Ba4Pd in I4/mmm by r²SCAN+rVV10 → bulk modulus K 12 GPa
Dy₆TeO₁₂ in P2₁/c, No. 14 by r²SCAN → bulk modulus K 156 GPa
Y8CoAu2 in C2/m by r²SCAN → bulk modulus K 56 GPa
Cs₂SrTe₂O₇ in P3m1, No. 156 by r²SCAN → bulk modulus K 28 GPa
Au₆AgPd₅ in Cmmm, No. 65 by r²SCAN → bulk modulus K 162 GPa
Co₆MnP₄ in P6̄m2, No. 187 by r²SCAN → bulk modulus K 218 GPa
Nb2GaP in R-3m by PET-MAD-S 1.6 (machine-learned potential) → bulk modulus K 130 GPa
Ni₃CoCa₂As₄ in P4̄m2, No. 115 by r²SCAN → bulk modulus K 107 GPa
C₃H₉ClN₄O₇ in P1̄, No. 2 by r²SCAN+rVV10 → bulk modulus K 18 GPa
Al₈RhCo₂ in Immm, No. 71 by r²SCAN → bulk modulus K 144 GPa
InCd₂Pd₉ in P3̄m1, No. 164 by PET-MAD-S 1.6 (machine-learned potential) → bulk modulus K 140 GPa
C₅H₅AgO₄ in C2/c, No. 15 by r²SCAN+rVV10 → bulk modulus K 13 GPa
AgBSe₂ in C2/c, No. 15 by r²SCAN+rVV10 → bulk modulus K 27 GPa
Fe₂MnF₈ in Cmmm, No. 65 by r²SCAN+U → bulk modulus K 80 GPa
Zn₂Ni₂₀MoB₆ in Fm3̄m, No. 225 by r²SCAN → bulk modulus K 239 GPa
Ni₂MnTi₃P₆O₂₄ in R3, No. 146 by r²SCAN+U → bulk modulus K 134 GPa
Y2ScCS2 in P63/mmc by r²SCAN → bulk modulus K 105 GPa
Bi4Se2S in R-3m by r²SCAN+rVV10 → bulk modulus K 38 GPa
Sc₃PTe in P2₁/m, No. 11 by r²SCAN → bulk modulus K 80 GPa
GaHfSc₂C in P4/mmm, No. 123 by PET-OMAD-S (machine-learned potential) → bulk modulus K 112 GPa
Yb₂O₂CN₂ in P3̄m1, No. 164 by r²SCAN → bulk modulus K 135 GPa
La₄As₃F in Cmmm, No. 65 by r²SCAN+rVV10 → bulk modulus K 65 GPa
Zn₂Co₅SiB₂ in P4/mbm, No. 127 by r²SCAN → bulk modulus K 238 GPa
FeMn₇ in Im3̄m, No. 229 by r²SCAN → bulk modulus K 92 GPa
magnesium oxide (MgO) by r²SCAN → bulk modulus K 170 GPa; vs experiment: bulk modulus = 163 GPa (periclase)
Ti₄C₃P in R3̄m, No. 166 by r²SCAN → bulk modulus K 221 GPa
AgNi₂La₂ in P4/mbm, No. 127 by GGA-PBEsol → bulk modulus K 73 GPa
Zn₃PtSc₄ in Pmmm, No. 47 by r²SCAN → bulk modulus K 95 GPa
Mo₃Se₄ in R3̄, No. 148 by r²SCAN → bulk modulus K 32 GPa
ordered In₀.₇₅Al₁.₂₅O₃ in Ia3̄d, No. 230 by r²SCAN → bulk modulus K 184 GPa
VNb₅C₆ in P3̄m1, No. 164 by GGA-PBEsol → bulk modulus K 319 GPa
Lu₂O₂Te in P3̄m1, No. 164 by r²SCAN → bulk modulus K 112 GPa